DFT results

We ran DFT (LDA) on Rh and found that its conventional cell volume (4 atoms) is 53.09 Å³.